rhombohedral cesium hexafluorobismuthate (CsBiF6) [R-3, rhombohedral] / PET-MAD-S 1.6 (machine-learned potential) / unit-cell volume (hexagonal axes) 456.4 Å³ / number of atoms in the cell 24
trigonal CaTcF6 [P312, trigonal] / r2SCAN / unit-cell volume 117.6 Å³ / number of formula units Z 1
tetragonal SrPt2GaGe [P4/nmm, tetragonal] / r2SCAN / unit-cell volume 197.2 Å³ / number of atoms in the cell 10 / volume per atom 19.72 Å³
hexagonal Ba2Mn2Bi2O [P6_3/mmc, hexagonal] / r2SCAN / unit-cell volume (14 atoms) 404.6 Å³